DFT results

SrBaGe2N4 in I-4, No. 82; GGA-PBEsol; unit-cell volume: 238.3 Å³; number of formula units Z: 2
cubic CuZrF6 in Fm-3m, No. 225; r²SCAN; volume of the conventional unit cell: 516.6 Å³; number of atoms in the cell: 32; volume per atom: 16.14 Å³
Ag2H6N2IBr in Pm, No. 6; optB88-vdW; conventional cell volume (Z = 1): 181.6 Å³
AlNiLa2O6 in C2/m, No. 12; MACE-MPA-0 (machine-learned potential); unit cell volume (Z = 2): 231.7 Å³
Ti4C2SnP in P-6m2, No. 187; PET-OMAD-S (machine-learned potential); unit-cell volume (Z = 1): 106.9 Å³
Ga4InHgTe8 in P-42m, No. 111; GGA-PBEsol; unit cell volume: 439.3 Å³; number of formula units Z: 1; volume per atom: 31.38 Å³
Ga2B2AsSb3 in Pm, No. 6; GGA-PBEsol; unit cell volume: 174.4 Å³; number of atoms in the cell: 8
sphene (calcium titanium silicate) in C2/c, No. 15; AM05; unit cell volume (32 atoms): 369.3 Å³
magnesium metasilicate post-perovskite in Cmcm, No. 63; r²SCAN; volume of the unit cell: 162.1 Å³; number of atoms in the cell: 20; volume per atom: 8.104 Å³
Ir4Co in I4/m, No. 87; r²SCAN; conventional cell volume (10 atoms): 136.5 Å³
LiZnTiVN4 in I-4; r²SCAN; cell volume: 184.2 Å³; number of formula units Z: 2; volume per atom: 11.51 Å³
K2TaSbO6 in P4/mmm; GGA-PBEsol; conventional cell volume: 125.9 Å³; number of atoms in the cell: 10; volume per atom: 12.59 Å³
In3Ir2Ti2Hf in Amm2, No. 38; r²SCAN; conventional cell volume (16 atoms): 293.8 Å³
Ga2B4As3Sb3 in P3m1; MACE-MPA-0 (machine-learned potential); unit cell volume: 232.5 Å³; number of atoms in the cell: 12
MgPb4Se2Te3 in R3m, No. 160; r²SCAN; volume of the unit cell (hexagonal axes): 926.8 Å³; number of formula units Z: 3; volume per atom: 30.89 Å³
Ga4NAs2Sb in I-42m, No. 121; GGA-PBEsol; volume of the unit cell (16 atoms): 324.2 Å³
CdLa2Ba in P4mm, No. 99; PET-MAD-S 1.6 (machine-learned potential); cell volume: 148.5 Å³; number of formula units Z: 1; volume per atom: 37.14 Å³
hcp silver in P6_3/mmc, No. 194; BEEF-vdW; unit-cell volume (2 atoms): 37.25 Å³
TiS in P-6m2; r²SCAN; conventional cell volume: 29.66 Å³; number of formula units Z: 1; volume per atom: 14.83 Å³
ZrHfSr2S4O2 in C2/m, No. 12; MACE-MPA-0 (machine-learned potential); volume of the unit cell: 406.2 Å³; number of atoms in the cell: 20
strontium peroxide in I4/mmm, No. 139; B3LYP; unit cell volume (6 atoms): 86.70 Å³
CdV2O2Cl4 in P21/c; r2SCAN+rVV10; unit-cell volume: 352.4 Å³; number of atoms in the cell: 18; volume per atom: 19.58 Å³
Th3GeO8 in I-42m, No. 121; r²SCAN; unit cell volume (Z = 2): 340.3 Å³; volume per atom: 14.18 Å³
GaAlMg3S6 in R3m, No. 160; MACE-MPA-0 (machine-learned potential); volume of the unit cell (hexagonal axes, 33 atoms): 711.4 Å³